compound & symmetry & method & result \\
\hline
hcp Mg & P63/mmc & GGA-PBEsol & cell volume (2 atoms) 44.99 Å³; volume per atom 22.50 Å³ \\
AlScBN$_{3}$ & P3m1, #156 & MACE-MPA-0 (machine-learned potential) & cell volume 122.9 Å³; number of formula units Z 2; volume per atom 10.24 Å³ \\
Th$_{3}$Ge$_{2}$ & P4/mbm, #127 & r²SCAN & cell volume 266.5 Å³; number of formula units Z 2; volume per atom 26.65 Å³ \\
AlB$_{4}$P$_{5}$ & R3m, #160 & PET-MAD-S 1.6 (machine-learned potential) & cell volume (hexagonal axes, 30 atoms) 393.4 Å³; volume per atom 13.11 Å³ \\
InY$_{3}$O$_{6}$ & Pc, #7 & MACE-MPA-0 (machine-learned potential) & cell volume (Z = 2) 281.1 Å³ \\
AlGa$_{7}$TeSe$_{7}$ & P3m1, #156 & HSE06+D3 & cell volume 413.7 Å³; number of formula units Z 1 \\
Sn$_{2}$Pb$_{7}$ & P$\bar{3}$1m, #162 & OFR2 & cell volume 264.3 Å³; number of atoms in the cell 9 \\
In$_{4}$AuAg$_{2}$ & C2/m, #12 & r²SCAN & cell volume 322.9 Å³; number of atoms in the cell 14 \\
InCuY & Pmma, #51 & r²SCAN & cell volume 380.5 Å³; number of formula units Z 6 \\
ZnTcZrSc & F$\bar{4}$3m, #216 & r²SCAN & cell volume (16 atoms) 284.5 Å³; volume per atom 17.78 Å³ \\
Pb3CdSn2S6 & C2/m & SevenNet-l3i5 (machine-learned potential) & cell volume (Z = 2) 621.4 Å³ \\
PbGeS$_{2}$ & R$\bar{3}$m, #166 & HSE06 & cell volume (hexagonal axes) 276.1 Å³; number of formula units Z 3 \\